Calculated properties

r²SCAN predicts that Au$_{2}$AgZn (P4/mmm) has a volume of the unit cell (4 atoms) of 66.06 Å³.